formula, symmetry, system, experiment, theory, remark, result
LaAuIn5, P4/mmm, -, -, r2SCAN, -, interband ε2 (3 eV) 11; interband ε2 (5 eV) 5.0
Zr4O5N2, I4cm, -, -, r2SCAN, -, mean phonon frequency (Zr) 216 cm-1; mean phonon frequency (O) 444 cm-1; mean phonon frequency (N) 534 cm-1
Ba3Ag3Al8, Immm, -, -, r2SCAN, -, mean Bader basin volume (Ba) 29.1 Å³; mean Bader basin volume (Ag) 30.0 Å³; mean Bader basin volume (Al) 21.0 Å³
orthorhombic perovskite ZrSrO3, Pnma, small hole polaron, -, r2SCAN, -, trapping energy 0.58 eV; level above valence band 1.62 eV; distortion energy 1.04 eV; hopping barrier 0.22 eV
YK2O6Cl, Fm-3m, -, -, vdW-DF-cx, -, lowest optical phonon at the zone centre (negative if imaginary) 152.1 cm⁻¹
RhCo3Ag3Au, P-4m2, -, -, MACE-MPA-0 (machine-learned potential), without LO-TO splitting, top optical phonon 195 cm-1
interface between Bi(0001) and GeO2(100) (rutile structure), -, -, -, r²SCAN+rVV10 with HSE06 band edges, -, electron barrier -0.27 eV
ScMgAl, P63/mmc, -, -, r2SCAN, -, states at the Fermi level per eV per atom of its element (Sc 3d) 0.52; states at the Fermi level per eV per atom of its element (Al 3p) 0.22
Mg23Sr6, Fm-3m, -, -, r2SCAN, -, energy of formation -0.08 eV/atom
RuSc2PbO6, R3, "(0001) biaxial strain, ε = +1%", -, r2SCAN, -, volume 12.8 Å³/atom
Rh2ZnTe4, Fd-3m, -, -, r²SCAN+rVV10, -, calculated least direct gap slope with log volume -1.09 eV; hydrostatic bulk modulus 79.1 GPa
Ba2Si5N8, Pmn21, -, optical gap = 4.0 eV (reflection spectrum), HSE06, -, calculated band gap 4.13 eV